Calculated properties

At the r2SCAN+rVV10 shifted to the HSE06 gap level, KTbSnCl6 (space group P-31c) (remark: 4f levels left out) shows an onset of direct absorption at 1 per μm of 4.98 eV, a theoretical onset above band gap of 0.13 eV, an onset of direct absorption at 10 per μm of 4.98 eV, a direct absorption at 589 nm of 0.00 per μm and an efficiency of an ideal solar cell 0.5 μm thick by direct absorption of 0.0 %.
At the DFT (r2SCAN) level, AuCs3K2Sb2 (space group R-3m, no. 166) (under biaxial strain of +2.4% in the (0001) plane) shows a lattice constant a of 6.400 Å, a lattice constant c of 29.20 Å, a density of 4.412 g/cm³, a mean distance to the nearest neighbour of 3.334 Å, a shortest distance from K to its first shell of neighbours of 3.577 Å and a longest distance from K to its first shell of neighbours of 3.944 Å.
According to hybrid DFT (HSE06), AsNdPd (space group P6_3/mmc, no. 194) has a undoped conductivity over relaxation time (300 K) of 71 ×10¹⁸ per Ω m s, a undoped conductivity over relaxation time (600 K) of 76 ×10¹⁸ per Ω m s and a undoped conductivity over relaxation time (900 K) of 84 ×10¹⁸ per Ω m s.
At the PBEsol+D3(BJ)-ATM level, KLi2RbSe2 (space group P4mm, no. 99) shows a lowest optical phonon at the zone centre (negative if imaginary) of 82.10 cm⁻¹, a mean electronic relative permittivity of 4.219, a long-wavelength refractive index (mean over directions) of 2.054 and a birefringence (extraordinary less ordinary index) of -0.052.